* tetragonal CaTiVIr2 (I-4m2): r2SCAN E_f -0.64 eV atom⁻¹
* tetragonal Hf2ZrInC (P4/mmm): r2SCAN E_f -0.58 eV atom⁻¹
* hexagonal VCu3 (P63/mmc): HSE06 E_f 0.07 eV atom⁻¹
* PbF2 (Fm-3m): B3LYP E_f -2.56 eV atom⁻¹ [experimental value: formation enthalpy = -675.99 kJ/mol (beta, 298.15 K)]
* trigonal sulfur (S) (P3221): r²SCAN+rVV10 E_f 0.02 eV atom⁻¹ [experimental value: S (monoclinic, P21/c): formation enthalpy = 0.3 kJ/mol (298 K)]
* monoclinic GdAs31Te16Se32 (Cm): r²SCAN+rVV10 E_f -0.15 eV atom⁻¹
* rhombohedral Bi3GeSe6 (R3): rev-vdW-DF2 E_f -0.23 eV atom⁻¹
* orthorhombic CuMnPdO4 (Imma): r²SCAN+U E_f -1.13 eV atom⁻¹
* K7Li5Sb4O16 (P2): PBEsol E_f -1.65 eV atom⁻¹
* orthorhombic Zr6SeS3 (Amm2): r²SCAN+D3(BJ) E_f -1.44 eV atom⁻¹
* rhombohedral NaIn2SbO6 (R3): r2SCAN E_f -1.79 eV atom⁻¹
* orthorhombic gadolinium manganite (GdMnO3) (Pnma): r²SCAN+U E_f -2.98 eV atom⁻¹
* Pb5Zr4TiO15 (Cm): r2SCAN E_f -2.67 eV atom⁻¹
* monoclinic BiAsTe3 (P21/m): r²SCAN+rVV10 E_f -0.08 eV atom⁻¹
* orthorhombic MoReB (Fmmm): r2SCAN E_f -0.31 eV atom⁻¹
* monoclinic NaSnH (P21/m): rSCAN (remark: doubtful: it includes the strain energy of another functional's geometry) E_f -0.16 eV atom⁻¹
* cubic MgCd3Se4 (P-43m): LDA E_f -0.71 eV atom⁻¹
* Mn2Sn (P4/nmm): r²SCAN+rVV10 E_f -0.06 eV atom⁻¹
* Zn3TeO6 (C2/c): r2SCAN E_f -1.47 eV atom⁻¹
* AgCuScCl6 (C2/c): r²SCAN+U E_f -1.45 eV atom⁻¹
* trigonal GaPSiS (P3m1): rev-vdW-DF2 E_f -0.42 eV atom⁻¹
* trigonal YSiS (P31m): r2SCAN E_f -1.49 eV atom⁻¹
* tetragonal Ba6Bi3Se2 (I4/mmm): AM05 (remark: doubtful: it includes the strain energy of another functional's geometry) E_f -1.13 eV atom⁻¹
* CuSi (Immm): PBEsol+D3(BJ) E_f -0.01 eV atom⁻¹